Simulation summary

Within DFT-r2SCAN, AlLa₂Si [P2₁/m] is found to have a magnetization M of 0.00 Bohr magnetons per atom. Within optPBE-vdW, MoTi₂ZrGe₂ [P4mm] is found to have a near-Fermi-level density of states (DOS, window half-width ≈ 0.2 eV) of 0.675 states/eV per atom. Cu₃YP₂ [C2/m] was studied in HSEsol, where its calculated band gap equals 0.00 eV. BiHgAs [Cmcm] was studied in r²SCAN+rVV10, where its ε1 at 633 nm equals -32 and its optical dielectric constant (imaginary part, 633 nm) equals 25. Within r²SCAN+rVV10, BaGeAs2 [I-42d] is found to have a ratio of bulk modulus to shear modulus of 2.14, a longitudinal acoustic velocity of 3.74 km s⁻¹, a vt of 2.01 km s⁻¹, an average acoustic velocity of 2.24 km s⁻¹, a TD of 220 K and a lower limit of lattice thermal conductivity of 0.47 W/(m·K). Within r²SCAN+U, CuMn₅P₄O₁₆ [P2₁] is found to have a distance to the convex hull of 17 meV/atom and a D_calc of 3.83 g/cm3. Within r²SCAN+U, InUI6 [R-3] is found to have a distance to the convex hull of 77 meV/atom and a D_calc of 5.48 g/cm3. In₄La₃Ge [I4/mcm] was studied in DFT-r2SCAN, where its a-axis resistivity at room temperature equals 160 uOhm cm and its resistivity parallel to c at room temperature equals 160 uOhm cm. The (001) facet of W₂HfO₈ [C2/m] was studied in DFT-r2SCAN, where its surface ionisation energy equals 9.43 eV. Cu₃VSe₄(110) [P-43m]/Ga₂AsP(112) [P-4m2] [zincblende (110)] was studied in r²SCAN+rVV10 with HSE06 band edges, where its valence band offset ΔEv (positive if lower in Ga₂AsP) equals -0.02 eV and its conduction band offset ΔEc (positive if lower in Ga₂AsP) equals -0.08 eV. Cr₂Mg₂S₅ [Cmc2₁] was studied in r²SCAN+rVV10, where its D_calc equals 3.17 g/cm3, its energy above the lowest-energy combination of other phases equals 23 meV/atom and its cohesion energy equals 4.27 eV per atom. Hf₂BiScBa₂O₉ [Cmmm] was studied in SevenNet-0+D3(BJ) (machine-learned potential), where its formation energy equals -3.07 eV per atom. Rh₂CdS₄ [Fd-3m] was studied in DFT-HSE06, where its calculated lowest direct bandgap equals 2.12 eV and its calculated fundamental gap including spin–orbit effects equals 1.95 eV. Within r²SCAN+rVV10, Cs₄Re₆C₄N₄S₉ [P-1] is found to have a formation energy of -0.66 eV per atom. the MgS₁₋ₓSeₓ (x = 0.3125)/AlₓGa₁₋ₓAs (x = 0.4375) heterojunction on Ge(110) was studied in HSE06 + SOC, where its valence band offset ΔEv (positive if lower in Al₀.₄₃₇₅Ga₀.₅₆₂₅As) equals -2.142 eV, its calculated band gap of MgS₀.₆₈₇₅Se₀.₃₁₂₅ equals 3.992 eV and its calculated band gap of Al₀.₄₃₇₅Ga₀.₅₆₂₅As equals 1.923 eV. Within HSE06+BSE, Li₃SeH [Pm-3m] (+0.5% isotropic strain within the (111) plane) is found to have a binding energy of the lowest zero-momentum exciton of 0.361 eV, a spectral position of the lowest-energy bright exciton of 4.641 eV and an index of refraction at 589 nm (excitons included) of 2.614.